compound, symmetry, system, theory, remark, result, experiment
monoclinic Cs2K3NpO6, "C2/m, #12", -, r²SCAN, -, hole mass (along b) 4.0 m_e; hole mass (at 5° from the normal to the bc plane) 6.0 m_e; hole mass (at 5° from c) 17 m_e, -
tetragonal Al2S3, -, -, r²SCAN, -, static permittivity 10.5, -
orthorhombic Fr2SnAs2, "Ibam, #72", -, r2SCAN+rVV10, -, mean Bader charge (Fr) 0.74 e; mean Bader charge (Sn) 0.70 e; mean Bader charge (As) -1.09 e, -
non-crystalline (ZrO2)0.404(HfO2)0.295(TiO2)0.208(La2O3)0.093, -, -, r2SCAN+rVV10, a learned potential made the glass, electronic dielectric constant 4.68; static dielectric constant 25.3, -
rhombohedral Zr5C3N2, "R-3m, #166", -, OFR2, -, density of states within about 0.4 eV of the Fermi level 0.233 states/eV per atom, -
SrPdCuAs2, P4/nmm, -, r²SCAN, -, width of hyperbolic range 0.00 eV; mean interband ε2 from 800 to 2500 nm 32, -
CoPt6Zn, P4/mmm, -, r²SCAN, -, mean Bader basin volume (Co) 9.7 Å³; mean Bader basin volume (Pt) 16.2 Å³; mean Bader basin volume (Zn) 9.8 Å³, -
orthorhombic Ba2NbO3N, "Immm, #71", -, r²SCAN, -, energy above hull 44 meV/atom; cohesive energy 6.02 eV/atom; density 6.27 g/cm³, -
tetragonal ordered In0.5Ga0.5Sn, "P4/mmm, #123", -, r²SCAN, -, colour CIELAB (L*) 94; colour CIELAB (a*) 0.00; colour CIELAB (b*) 0.00; colour CIELAB (C*) 0.00, -
FeRu gate on amorphous SiO2, -, -, r2SCAN with HSE06 band edges, a learned potential made the glass; doubtful, hole barrier 4.827 eV, -
monoclinic C21H15BrO, "Cc, #9", -, r2SCAN+rVV10, -, field gradient Vzz (O) -17.5 ×10²¹ V/m²; field gradient's asymmetry (O) 0.17; quadrupole coupling size (O) 10.8 MHz; highest NQR line (O) 3.22 MHz; field gradient Vzz (Br) 72.6 ×10²¹ V/m²; field gradient's asymmetry (Br) 0.12, -
monoclinic TiSnSe4, "C2/m, #12", "two-dimensional crystal, 2-layer", rVV10, -, cleavage energy 0.42 J/m², -
tetragonal Pb2ZnTcO6, "I4/m, #87", -, OFR2, "doubtful: a missing or small moment may come from starting with too little spin, or none", theoretical band gap 0.00 eV, -
a-In0.1429Ga0.1429Zn0.1429O0.5714, -, Ru_i defect, HSE, this method missed its lab check; a learned potential made the glass; only 3 of 6 sites gave a value, standard deviation over sites of the vertical level above valence band (charge 0 to +1) 0.53 eV, -
hexagonal diamond Si, -, -0.5% [0001] uniaxial strain, GGA-PBEsol, -, lowest optical phonon at the zone centre (negative if imaginary) 91.27 cm⁻¹; mean lattice thermal conductivity at 300 K 102.5 W/(m K); lattice thermal conductivity across the c axis at 300 K 105.5 W/(m K); lattice thermal conductivity along the c axis at 300 K 96.40 W/(m K); mean lattice thermal conductivity at 300 K with a single isotope of each element 107.4 W/(m K), "unstrained Si (diamond cubic, Fd-3m): thermal conductivity 150 W/(m K) (300 K); unstrained Si (diamond, Fd-3m): thermal conductivity 1.5 W/(cm K), or 150 W/(m K)"
orthorhombic Sr2ZnBiSb, "Cmc21, #36", -, r2SCAN+rVV10, -, elastic constant (C11) 82.3 GPa; elastic constant (C12) 27.2 GPa; elastic constant (C13) 26.1 GPa; elastic constant (C22) 62.8 GPa; elastic constant (C23) 25.2 GPa; elastic constant (C33) 41.6 GPa, -
orthorhombic ordered In0.5Al0.5BP2, "Pmm2, #25", -, HSE, -, lowest optical phonon at the zone centre (negative if imaginary) 95.33 cm⁻¹, -
monoclinic NaNO2, "C2, #5", -, GGA-PBEsol, -, theoretical band gap 2.12 eV, NaNO2 (Imm2): optical gap 3.14 eV (293 K)
monoclinic Ag5SiTe6, "C2/m, #12", -, r2SCAN+rVV10, -, states at the Fermi level per eV per atom of its element (Ag 4d) 0.14; states at the Fermi level per eV per atom of its element (Si 3p) 0.10; states at the Fermi level per eV per atom of its element (Te 5s) 0.014; states at the Fermi level per eV per atom of its element (Te 5p) 0.64, -
Sr3YIrO6, R-3c, at 600 K, r²SCAN, -, frequency below which heat is carried (50%) 73 cm-1; frequency below which heat is carried (90%) 173 cm-1, -
C9H6N2O, P-1, -, r2SCAN+rVV10, -, energy above hull 340 meV/atom; cohesive energy 5.29 eV/atom; density 1.38 g/cm³, -
monoclinic C19H13ClO, "Pc, #7", -, HSE, -, theoretical least direct gap 2.87 eV; theoretical band gap with spin-orbit coupling 2.84 eV, -
orthorhombic LiAlSi2C3, "Cmc21, #36", -, r²SCAN, -, bulk modulus 184 GPa, -
monoclinic RbUBr5, "C2/c, #15", -, HSE, -, theoretical least direct gap 3.25 eV, -